SrCu0.5Ag0.5As (#194), random solid solution by HSE06 hybrid DFT => theoretical E_g bowing factor -0.26 eV
Zn2SbTi3O8 (R-3m), +2% biaxial strain in the (10-10) plane, other dimensions held by GAM => average DOS within approximately ±0.4 eV of the Fermi level 0.413 states/eV per atom
Na2CaZnBi2 (Pmc21) by r²SCAN+rVV10 => interband part of Im ε(ω) at a photon energy of 3 eV 18, interband part of Im ε(ω) at a photon energy of 5 eV 5.6
ordered Mg0.8Zn0.2 (#87) by r2SCAN meta-GGA => Zn 3d orbital occupancy per atom 10, centre of gravity of the occupied Zn 3d states with respect to the Fermi energy -7.45 eV
NbWCN (I41md) by r²SCAN+SOC => theoretical band gap 0.00 eV
La2Rh5InB2 (#127) by r2SCAN meta-GGA => bulk modulus B 153 GPa
C16H14F6N4O6S2Te2 (#2) by r²SCAN+rVV10 => avg. Bader charge (C) 0.40 e, avg. Bader charge (H) 0.10 e, avg. Bader charge (O) -1.40 e, avg. Bader charge (N) -1.31 e, avg. Bader charge (Te) 1.46 e, avg. Bader charge (S) 3.50 e
Li4Ca(BO3)2 (#58), calcium-site vacancy, in the growth that favours it most by r²SCAN with HSE06 band edges (remark: further charges may be stable) => E_form (E_F at midgap) 1.00 eV
BaSnB12 (#225) by r2SCAN meta-GGA => Ba 5p orbital occupancy per atom 5.9, DOS-weighted average of E − E_VBM over occupied Ba 5p states -12.31 eV, Sn 5s orbital occupancy per atom 1.9, DOS-weighted average of E − E_VBM over occupied Sn 5s states -5.07 eV, Sn 5p orbital occupancy per atom 1.0, DOS-weighted average of E − E_VBM over occupied Sn 5p states -5.00 eV
C12H16MoO7P (#2) by r²SCAN+rVV10 => energy above hull (E_hull) 272 meV per atom, cohesive energy per atom 4.75 eV/atom, ρ 1.90 g/cm3
Li2CdSiO4 (#31) by r2SCAN meta-GGA => energy above hull (E_hull) 0.0 meV per atom, cohesive energy per atom 4.92 eV/atom, ρ 4.15 g/cm3
C5H16Cl2O9P2Zn (P-1) by r²SCAN+rVV10 shifted to the HSE06 gap => photon energy at which the direct absorption coefficient reaches 1 μm⁻¹ 6.54 eV, theoretical energy difference ΔE (absorption onset minus band gap) 0.29 eV, photon energy at which the direct absorption coefficient reaches 10 μm⁻¹ 7.24 eV, α_direct at λ = 589 nm 0.00 per μm, theoretical maximum power conversion efficiency of a 0.5 μm thick solar cell from direct absorption 0.0 %